Calculated properties

- ScSi2O4(OH)3 (space group P1): r2SCAN+rVV10 volume of the conventional unit cell 156.0 Å³, number of formula units Z 1, volume per atom 12.00 Å³
- MgPtPd2 (space group P4/mmm): MS1 unit cell volume (Z = 1) 59.36 Å³